Computed values

- NiAu3As8 (No. 148): r²SCAN interband ε2 (3 eV) 21, interband ε2 (5 eV) 6.9
- Sb3Se4 (No. 12): r2SCAN+rVV10 interband ε2 (3 eV) 17, interband ε2 (5 eV) 7.1
- Ni6AlB2 (No. 71): r²SCAN interband ε2 (0.5 eV) 108, interband ε2 (0.75 eV) 66, interband ε2 (1 eV) 49, interband ε2 (1.25 eV) 32, interband ε2 (1.5 eV) 25, interband ε2 (2 eV) 22
- Cr4AuGaC2 (No. 187): r²SCAN interband ε2 (3 eV) 13, interband ε2 (5 eV) 12
- CuAuSbTe (R-3m): r²SCAN interband ε2 (0.5 eV) 107, interband ε2 (0.75 eV) 63, interband ε2 (1 eV) 35, interband ε2 (1.25 eV) 29, interband ε2 (1.5 eV) 20, interband ε2 (2 eV) 11
- Sc4CoNi2Rh (No. 166): r²SCAN interband ε2 (3 eV) 10, interband ε2 (5 eV) 10
- Mg3PdIn (No. 12): r²SCAN interband ε2 (3 eV) 9.5, interband ε2 (5 eV) 3.0
- Pt3CuZn (C2/c): r²SCAN interband ε2 (0.5 eV) 69, interband ε2 (0.75 eV) 53, interband ε2 (1 eV) 40, interband ε2 (1.25 eV) 31, interband ε2 (1.5 eV) 27, interband ε2 (2 eV) 21
- Sc3Pd4Al (No. 139): r²SCAN interband ε2 (3 eV) 6.3, interband ε2 (5 eV) 12
- BaMg8Zn4 (No. 139): r²SCAN interband ε2 (3 eV) 7.5, interband ε2 (5 eV) 1.8
- Ca2Au2Ga3 (No. 12): r²SCAN interband ε2 (3 eV) 7.3, interband ε2 (5 eV) 5.4
- NbCoB3 (No. 63): r²SCAN interband ε2 (0.5 eV) 57, interband ε2 (0.75 eV) 42, interband ε2 (1 eV) 35, interband ε2 (1.25 eV) 28, interband ε2 (1.5 eV) 38, interband ε2 (2 eV) 26
- Y2GeSi (Pmc21): r²SCAN interband ε2 (0.5 eV) 12, interband ε2 (0.75 eV) 23, interband ε2 (1 eV) 24, interband ε2 (1.25 eV) 14, interband ε2 (1.5 eV) 12, interband ε2 (2 eV) 13
- Nb6FeAl2 (No. 189): r²SCAN interband ε2 (3 eV) 21, interband ε2 (5 eV) 12
- HfZr2TiCu2 (P4mm): r²SCAN interband ε2 (3 eV) 12, interband ε2 (5 eV) 10
- Cu2Si (No. 12): r²SCAN interband ε2 (3 eV) 16, interband ε2 (5 eV) 8.0
- ScAu2Si (No. 63): r²SCAN interband ε2 (0.5 eV) 16, interband ε2 (0.75 eV) 14, interband ε2 (1 eV) 16, interband ε2 (1.25 eV) 24, interband ε2 (1.5 eV) 21, interband ε2 (2 eV) 23
- CrPd3Pt4 (No. 139): r²SCAN interband ε2 (0.5 eV) 156, interband ε2 (0.75 eV) 84, interband ε2 (1 eV) 55, interband ε2 (1.25 eV) 45, interband ε2 (1.5 eV) 35, interband ε2 (2 eV) 25
- CuGa5 (I4/mcm): r²SCAN interband ε2 (0.5 eV) 167, interband ε2 (0.75 eV) 118, interband ε2 (1 eV) 101, interband ε2 (1.25 eV) 76, interband ε2 (1.5 eV) 66, interband ε2 (2 eV) 36
- VFeBeGa (F-43m): r²SCAN interband ε2 (0.5 eV) 39, interband ε2 (0.75 eV) 35, interband ε2 (1 eV) 42, interband ε2 (1.25 eV) 52, interband ε2 (1.5 eV) 39, interband ε2 (2 eV) 23
- HfPt7 (No. 139): r²SCAN interband ε2 (3 eV) 15, interband ε2 (5 eV) 9.3
- Ca2Cu4Si3P (No. 99): r²SCAN interband ε2 (3 eV) 11, interband ε2 (5 eV) 7.4
- TaV2Ga2 (No. 12): r²SCAN interband ε2 (0.5 eV) 52, interband ε2 (0.75 eV) 45, interband ε2 (1 eV) 38, interband ε2 (1.25 eV) 35, interband ε2 (1.5 eV) 31, interband ε2 (2 eV) 23
- Ba2Ga5Ge3 (No. 115): r²SCAN interband ε2 (0.5 eV) 48, interband ε2 (0.75 eV) 31, interband ε2 (1 eV) 37, interband ε2 (1.25 eV) 29, interband ε2 (1.5 eV) 27, interband ε2 (2 eV) 24